Calculated properties

Q: What does r2SCAN give for Zn₂Hf₂Mg (space group P4/mbm, #127)?
A: The D(EF) is 0.67 per eV per atom.

Task: estimate the r2SCAN result for Bi2ZnPdO6 (space group R3).
Answer: Bi 6s electron count per atom (filled states) 1.8, centre of gravity of the occupied Bi 6s states with respect to the top of the valence band -8.68 eV, Bi 6p electron count per atom (filled states) 1.3, centre of gravity of the occupied Bi 6p states with respect to the top of the valence band -3.80 eV, Zn 3d electron count per atom (filled states) 9.9 and centre of gravity of the occupied Zn 3d states with respect to the top of the valence band -5.26 eV

Q: What does r2SCAN give for MnTa₅ (space group C2/m, #12)?
A: The Re εr at 633 nm wavelength is 0.24 and the ε2 at 633 nm is 25.

Task: estimate the r2SCAN result for TaBi₂NaO₆ (space group R3, #146) (under biaxial strain of -1.5% in the (10-10) plane).
Answer: mean atomic volume 14.1 Å3/atom

Task: estimate the r2SCAN result for Bi₂Ti₂ZrSc (space group I4mm, #107).
Answer: magnetization M 0.00 μB/atom

Task: estimate the r2SCAN result for monoclinic W₁₈O₄₉.
Answer: mass per unit volume 7.70 g/cc, decomposition energy ΔEd (compound minus competing phases) -2 meV/atom, cohesive energy 6.52 eV per atom and density of states at the Fermi energy 0.18 per eV per atom
As measured, it has a density of 7.7 g/cm³ (single crystal, whiskers).

Q: What does G₀W₀@r²SCAN (with r²SCAN's spin-orbit coupling added) give for ordered Cd₀.₆Zn₀.₄Te₀.₂Se₀.₈ (space group Imm2, #44)?
A: The calculated minimum direct band gap (G0W0+SOC) is 1.49 eV and the smallest vertical gap minus band gap by single-shot GW including spin-orbit effects is 0.00 eV.

Task: estimate the r²SCAN+rVV10 result for ordered Ga₀.₈Al₀.₂Sb (space group Imm2, #44).
Answer: mass per unit volume 5.31 g/cc, decomposition energy ΔEd (compound minus competing phases) 1 meV/atom and cohesive energy 3.20 eV per atom

Q: What does r2SCAN give for Zr₄HfC₄ (space group I4/m, #87)?
A: The stiffness coefficient c11 is 381 GPa, the stiffness coefficient c12 is 86.6 GPa, the stiffness coefficient c13 is 91.8 GPa, the stiffness coefficient c33 is 421 GPa, the stiffness coefficient c44 is 130 GPa and the stiffness coefficient c66 is 144 GPa.

Task: estimate the r²SCAN with HSE06 band edges result for aluminum replacing zinc (Al_Zn) in brannerite-type V₂ZnO₆ (space group C2/m, #12) (remark: further charges may be stable).
Answer: luminescence band width at 300 K for capture of a hole by the defect with charge 0 0.52 eV

Task: estimate the r2SCAN result for HfZr2Ni3PdAs4 (space group Pm).
Answer: shear modulus μ 66.3 GPa, Young modulus 172 GPa, Poisson's ratio ν 0.30, mass per unit volume 8.64 g/cc, incompressibility K 142 GPa and universal anisotropy index A^U 0.14

Task: estimate the r2SCAN result for Zn₁₆MnZr₂ (space group R3m, #160) (remark: metallic, and in good metals electrons carry most of the heat).
Answer: bulk modulus divided by modulus of rigidity 1.63, longitudinal speed of sound 5.11 km s⁻¹, S-wave velocity VS 2.97 km s⁻¹, average sound speed v_avg 3.29 km s⁻¹, Debye temperature (ΘD) 400 K and κ_min 1.0 W m⁻¹ K⁻¹

Task: estimate the r2SCAN result for SnNi₉Cr₂ (space group P4/mmm, #123).
Answer: E_form -0.01 eV per atom

Q: What does r2SCAN give for NbB₁₂ (space group Fm-3m, #225)?
A: The calculated band-gap energy is 0.00 eV.

Task: estimate the r2SCAN result for δ-SnAu.
Answer: TCR at 300 K 0.34 % per K, electrical resistivity at 77 K 2.7 μΩ·cm, ρ_wire (8 nm, 300 K, best of three axes) 25 μΩ·cm, electronic mean free path λ at T = 300 K weighted by contribution to the current 9.7 nm, τ_Drude (300 K) 7.4 fs and electronic thermal conductivity LσT at 300 K (Wiedemann–Franz) 61 W m⁻¹ K⁻¹

Q: What does r²SCAN+U give for Ca3Mg2Fe(CO3)6 (space group P-1)?
A: The root-mean-square displacement of calcium atoms along a at 298 K is 0.093 Å, the RMS atomic displacement (Ca, b axis, 298 K) is 0.087 Å, the 298 K rms displacement ⟨u_c²⟩^(1/2) of calcium atoms is 0.091 Å, the root-mean-square displacement of magnesium atoms along a at 298 K is 0.079 Å, the RMS atomic displacement (Mg, b axis, 298 K) is 0.085 Å and the 298 K rms displacement ⟨u_c²⟩^(1/2) of magnesium atoms is 0.083 Å.

Q: What does r²SCAN+U give for MnLi₅O₄ (space group P-1, #2)?
A: The effective mass of electrons is 3.70 m_e.

Q: What does r2SCAN give for TcTlKF₆ (space group P-31c, #163)?
A: The magnitude of ms(Tc) with SOC is 1.73 μ_B.

Q: What does HSE06 give for lithium replacing cadmium (Li_Cd) in ordered CdSe₀.₅S₀.₅ (space group P3m1, #156) (Wyckoff position 1a (0, 0, 0)) (remark: further charges may be stable)?
A: The (+/-) thermodynamic transition level above the valence band edge is 0.17 eV and the (+/-) thermodynamic transition level below the conduction band edge is 1.57 eV.

Task: estimate the r2SCAN result for ScBaGe (space group I4/mmm, #139).
Answer: shear modulus μ 25 GPa and Young modulus 59 GPa

Q: What does HSE06 give for C₁₆H₆O₁₀Ti₂ (space group I4₁22, #98)?
A: The calculated band-gap energy is 3.43 eV.

Task: estimate the r²SCAN + SOC result for Rh₅CoMg₂B₂ (space group P4/mbm, #127).
Answer: orbital contribution to the Co magnetic moment with spins oriented along the c axis 0.075 μ_B and μ_orb of Co (spins ∥ a) 0.070 μ_B

Q: What does r2SCAN give for InCd₂Pd₃ (space group Cmmm, #65)?
A: The mean atoms-in-molecules (AIM) charge on Pd is -0.49 e, the mean atoms-in-molecules (AIM) charge on Cd is 0.41 e and the mean atoms-in-molecules (AIM) charge on In is 0.65 e.

Task: estimate the r2SCAN result for Ta4ZnC3 (space group P63/mmc).
Answer: D(EF) 0.078 per eV per atom

Task: estimate the r²SCAN+rVV10 result for C₂₂H₂₆Cd₂N₈O₁₈ (space group P-1, #2).
Answer: effective mass of electrons 8.60 m_e

Task: estimate the r2SCAN result for WSr₃N₃ (space group Cmcm, #63).
Answer: principal EFG component Vzz at the W site 62.6 ×10²¹ V/m² and EFG asymmetry (W) 0.46

Task: estimate the SOGGA result for LaCuHf2N4 (space group Cmcm).
Answer: mean atomic volume 12.3 Å3/atom

Task: estimate the r2SCAN result for Pt₄La₂LiSi₃ (space group P-4m2, #115).
Answer: dNN(Pt–Si) 2.41 Å, dNN(Li–Pt) 2.49 Å and dNN(La–Pt) 3.23 Å

Task: estimate the HSE06 result for Ga₂InN₃ (space group Cc, #9).
Answer: calculated band-gap energy 1.92 eV

Q: What does r2SCAN give for Ag₃SbI₂F₆ (space group C2/m, #12)?
A: The density-of-states mass of conduction electrons is 0.42 m_e, the CB effective density of states at 300 K is 6.8e+18 cm^-3, the energy offset of the second conduction band from the first is 1.96 eV, the effective hole mass is 1.1 m_e, the valence-band density-of-states effective mass is 1.6 m_e and the effective valence band density of states (300 K) is 5e+19 cm^-3.

Q: What does r2SCAN give for V4AlSn (space group Cmmm)?
A: The compression modulus is 111 GPa.

Q: What does DD-RSH-CAM give for a native tellurium interstitial (Teᵢ) in ScSbTe₃ (space group Pnma, #62) (remark: further charges may be stable)?
A: The (0/2-) thermodynamic transition level above the valence band edge is 0.89 eV and the (0/2-) thermodynamic transition level below the conduction band edge is 0.27 eV.